Crystal & Symmetry & Method & Result \\
\hline
HfZr3N4 & Pm-3m & PET-OMat-S (machine-learned potential) & min. optical phonon freq. at Γ (imag. as negative) 157.9 cm⁻¹ \\
MnRu$_{5}$Ga$_{4}$ & P4/mmm & r2SCAN & net magnetization 0.2 Bohr magnetons per atom \\